Simulation summary

Mg5CdO6 [C2/m]
functional: DFT (PBE)
volume of the conventional unit cell (Z = 2): 247.9 Å³

TiWCo4 [P-6m2]
functional: EAM (force field)
volume of the conventional unit cell: 155.2 Å³
number of atoms in the cell: 12

La2FeIr2 [Immm, orthorhombic]
functional: r2SCAN meta-GGA
unit cell volume: 218.7 Å³
number of atoms in the cell: 10

Mg2NiSn [F-43m, cubic]
functional: r2SCAN meta-GGA
unit cell volume (Z = 4): 276.2 Å³

CuFeO(OH)2F [Cc, monoclinic]
functional: r2SCAN meta-GGA
cell volume (Z = 4): 272.6 Å³

In3Al4P4Bi3 [R3m]
functional: DFT-LDA
cell volume V (hexagonal axes): 1079 Å³
number of formula units Z: 3

Sb2AlAs3 [P3m1]
functional: PET-OMAD-S (machine-learned potential)
unit cell volume: 182.4 Å³
number of atoms in the cell: 6

InAl3Sb4 [Cm]
functional: PET-OMAD-S (machine-learned potential)
volume of the conventional unit cell: 485.9 Å³
number of atoms in the cell: 16

Y4Pt6ZnPdCd4 [Cm, monoclinic]
functional: PET-MAD-S 1.6 (machine-learned potential)
unit cell volume (Z = 2): 642.0 Å³

Ta2NbP3 [P-62m]
functional: r2SCAN meta-GGA
cell volume: 107.3 Å³
number of formula units Z: 1

LaAuZnAs2 [P3m1, trigonal]
functional: r2SCAN meta-GGA
conventional cell volume: 114.1 Å³
number of formula units Z: 1

fcc Ni
functional: DFT (PBEsol)
cell volume: 41.57 Å³
number of atoms in the cell: 4
volume per atom: 10.39 Å³